## Sr3ZnO in Pm-3m
r²SCAN, with independent particles results
film extinction coefficient at 248 nm: 1.27
index of refraction of the film at 248 nm: 1.28

## YHf3N4 in R-3m
r²SCAN, with independent particles results
film extinction coefficient at 248 nm: 0.72
index of refraction of the film at 248 nm: 2.44

## Fe3Co4Ge2 in P-3m1
r²SCAN, with independent particles results
film extinction coefficient at 248 nm: 1.85
index of refraction of the film at 248 nm: 1.99

## Ti3Ga2N in P4_132
r²SCAN, with independent particles results
film extinction coefficient at 248 nm: 2.51
index of refraction of the film at 248 nm: 2.44